Simulation summary

When Ba2CuSe3 (P-6, #174) is calculated with PW91 (remark: another spin order may be lower), the net magnetic moment is 0.53 μB/formula unit.
We ran DFT (r2SCAN) on Mn7VO12 (F-43m) and found that its net moment per formula unit is 30.0 μB.
When Ag16Mg8InGa7F56 (C2/m) is calculated with DFT (r2SCAN), the total magnetic moment is 0.00 μB/formula unit.
We ran rev-vdW-DF2 on MnPdPtO6 (P312, #149) (remark: another spin order may be lower) and found that its total spin moment per formula unit is 3.00 μB.
When Tc3Al2Si4 (C2) is calculated with DFT (r2SCAN), the total spin moment per formula unit is 0.00 μB.
We ran PBEsol+U on LaNdRh4Pt6 (Immm, #71) (remark: another spin order may be lower) and found that its net magnetic moment is 1.00 μB/formula unit.
We ran r2SCAN+U on LiBiNiF6 (P42nm, #102) and found that its net magnetic moment is 0.00 μB per formula unit.
When TaNb2Mo3Co7 (R3m) is calculated with DFT (r2SCAN) (remark: another spin order may be lower), the total magnetic moment per formula unit is 11.86 μB.
We ran DFT (r2SCAN) on Pd6Ag5Sn (P2/m, #10) and found that its total magnetic moment per formula unit is 0.00 μB.
When Ba2IrPtO6 (Fm-3m, #225) is calculated with PBEsol+U (remark: not the ground state; doubtful: a missing or small moment may come from starting with too little spin, or none), the net magnetisation per formula unit is 0.00 μ_B.
When K7NaSr8PbSn7HCl38F (P1, #1) is calculated with r2SCAN+rVV10, the net moment per formula unit is 0.00 μB.
When VPd3 (Pm-3m) is calculated with BEEF-vdW (remark: other calculations of this phase find no net moment), the magnetic moment per formula unit is 1.32 μB.